Calculated properties

Zr5Si2Bi (I4/mcm) by r²SCAN -> absorptive part of the interband relative permittivity at 0.5 eV 65, absorptive part of the interband relative permittivity at 0.75 eV 43, absorptive part of the interband relative permittivity at 1 eV 25, absorptive part of the interband relative permittivity at 1.25 eV 19, absorptive part of the interband relative permittivity at 1.5 eV 20, absorptive part of the interband relative permittivity at 2 eV 16
Ti2Cr3Mn3O16 (P1) by r2SCAN+U -> electron effective mass at 19° from the b axis 3.1 m₀, me* at 19° from the (100) plane normal 8.7 m₀
C11H15CuCl2N2O2 (P1), at p = 4 GPa by LDA (remark: doubtful) -> mh* (harmonic average over directions) 3.340 m₀
indium nitride, N_i, assuming phase equilibrium with the bulk decomposition products by r2SCAN with HSE06 band edges (remark: further charges may be stable) -> E_form (EF at midgap) 2.02 eV
glassy Zr2Al2O7, Nb_Al, site-averaged by r²SCAN (remark: the same calculation in HSE06 failed its lab check; a learned potential made the glass) -> (+/2+) defect level above the top of the valence band 2.61 eV, (0/+) defect level above the top of the valence band 3.30 eV, (-/0) defect level above the top of the valence band 3.62 eV, (-/+) defect level above the top of the valence band 3.46 eV
Au2Pd4Sr (I4/mmm) by r²SCAN -> CIE L* 77, a* (CIELAB colour) 2, CIELAB b* 7, metric chroma C*ab 7
BaZnCl4 (Pbcn) by r2SCAN+rVV10 -> stiffness coefficient c44 8.4 GPa, stiffness coefficient c55 17.0 GPa, stiffness coefficient c66 13.2 GPa
AuPdTiHf (P4mm) by r²SCAN -> electronic density of states N(EF) with SO coupling 0.50 per eV per atom
Ge2P2S6 (Pc), As on S's site, site 2a at 0.2 0.07 0.34 by r2SCAN+rVV10 with HSE06 band edges -> (+/2+) defect level above the top of the valence band 0.28 eV, (+/2+) defect level below the bottom of the conduction band 2.61 eV, (-/0) defect level above the top of the valence band 1.01 eV, (-/0) defect level below the bottom of the conduction band 1.88 eV
YRuRhP2 (I-4m2) by r²SCAN -> absorptive part of the interband relative permittivity at 3 eV 13, absorptive part of the interband relative permittivity at 5 eV 10
glassy Si-B-Ti-O (cation ratio Si:B:Ti = 50:31:19) by r2SCAN+rVV10 (remark: a learned potential made the glass) -> electronic dielectric constant 2.53, εs 5.05
K4Sm3TbTe8 (R-3m) by r2SCAN+rVV10 -> valence-band separation Ev1 − Ev2 0.00 eV
Ca3CmTi4O12 (Pm) by r2SCAN+U -> electronic density of states N(EF) with SO coupling 0.15 per eV per atom
NbTaTi2Ge4As4 (I4mm) by r2SCAN+SOC -> volume 16.8 A^3/atom
TlLi3Na2Br6 (C2/m) by r2SCAN+rVV10 -> me*[001] 0.31 m₀, electron effective mass me* along the b direction 0.52 m₀, me* (⊥ bc) 22 m₀
Li6Zn3B4O12 (P-1) by r²SCAN -> shortest B–O distance 1.37 Å, shortest Li–O distance 1.88 Å, shortest Zn–O distance 1.92 Å
zinc phosphorus triselenide (C2/m) by r2SCAN+rVV10 -> stiffness coefficient c11 107 GPa, stiffness coefficient c12 34.8 GPa, stiffness coefficient c13 6.5 GPa, stiffness coefficient c22 108 GPa, stiffness coefficient c23 6.5 GPa, stiffness coefficient c33 34.0 GPa
Ti2GeO6 (P42/mnm) by SevenNet-0+D3(BJ) (machine-learned potential) -> Voigt–Reuss–Hill shear modulus 101.0 GPa, modulus of elasticity (Hill average) 260.5 GPa, C11 258.1 GPa, C12 166.9 GPa, C13 153.5 GPa, C33 431.9 GPa
MoWLa2N6 (R3) by r²SCAN -> E_form -1.12 eV atom⁻¹
RuLaGeSi2 (I4mm) by r²SCAN -> real part of the dielectric function at 633 nm 0.54, absorptive part ε2 of the complex permittivity for 633 nm light 25
Ba2CaAg2S4 (C2/m) by r2SCAN+rVV10 -> valence-band separation Ev1 − Ev2 0.20 eV
lead titanate (P21/m) by PBEsol -> static εr 24.8; vs expt.: PbTiO3 (perovskite, P4mm): static permittivity = 190 (practical ceramic, possibly modified)
Ga3Fe7 (C2/m) by PBEsol -> volume 11.7 A^3/atom
ZnIn2Se3S (P1), electrons by r2SCAN with spin–orbit coupling -> Seebeck coefficient S at T = 600 K and doping concentration 1e+18 cm⁻³ -357 μV/K, Seebeck coefficient S at T = 600 K and doping concentration 1e+19 cm⁻³ -174 μV/K, Seebeck coefficient S at T = 600 K and doping concentration 1e+20 cm⁻³ -56 μV/K